Calculated properties

crystal; symmetry; system; theory; remark; result
Nb2AuC; R-3m; +1.5% biaxial strain in the (10-10) plane, other dimensions held; r²SCAN; -; min. optical phonon freq. at Γ (imag. as negative) 67.85 cm^-1
AcOBr (001) [P4/nmm]/SrS (100) [Fm-3m] interface; -; -; r2SCAN+rVV10; -; "work of separation per unit area 0.472 J/m2; smallest cross-interface atomic separation 3.06 Å; interface dipole potential 0.561 eV"
strontium cobalt plutonium oxide (SrCoPuO5); C2/c, No. 15; -; HSE06; -; "highest Co on-site moment magnitude within atom-centered spheres 2.44 Bohr magnetons; highest Pu on-site moment magnitude within atom-centered spheres 2.21 Bohr magnetons; highest O on-site moment magnitude within atom-centered spheres 0.10 Bohr magnetons"
Rb2SiS3; C2/m; -; r2SCAN+rVV10; -; "E_above_hull 0.0 meV per atom; E_coh 3.94 eV/atom; calculated density 2.82 g/cm3"
Hf-Pd-Zn compound HfPd2Zn; Pmmn, No. 59; -; r²SCAN; -; "plasma frequency 4.41 eV; Fermi velocity v_F (rms) 4.97 ×10⁵ m/s; resistivity–mean free path product (ρλ) 14.2 ×10⁻¹⁶ Ω m²; ħω_p,min 4.09 eV; largest intraband plasma frequency 4.61 eV; ρ_0λ along the best axis 13.9 ×10⁻¹⁶ Ω m²"
SrIrCuGa; R3m; -; r²SCAN; metallic, and in good metals electrons carry most of the heat; "ratio of bulk modulus to shear modulus 2.77; speed of sound (longitudinal) 3.74 km/s; transverse sound velocity 1.85 km/s; average sound speed v_avg 2.07 km/s; θ_D 222 K; κ_min 0.54 W/mK"
ordered K1.5Li0.5USe3; C2/m, No. 12; -; r2SCAN+rVV10; -; ΔE_f -1.58 eV/atom
tetragonal YNbO4; I41/a; Y on Nb's site; r2SCAN with HSE06 band edges; further charges may be stable; "number of unpaired electrons per defect of charge +1 1; number of unpaired electrons per defect of charge -1 1; number of unpaired electrons per defect of charge -2 0.00"
hafnium titanium indium carbide (Hf2Ti4In2C); Immm, No. 71; -; r²SCAN; -; ρλ figure of merit along the worst transport axis 57.8 ×10⁻¹⁶ Ω m²
calcium palladium silver germanide (CaPdAgGe2); I-4m2, No. 119; -; r²SCAN; -; "real relative permittivity (n² − k²) at 633 nm -3.7; absorptive part ε_2 of the complex permittivity for 633 nm light 9.3"
KCaI3; Cmcm; -; r2SCAN+rVV10; -; electron effective mass m* 0.68 m0
Gd-In compound GdIn3; Pm-3m, No. 221; -; r²SCAN; -; "imaginary dielectric function ε_2 (interband only) at 3 eV 10; imaginary dielectric function ε_2 (interband only) at 5 eV 7.7"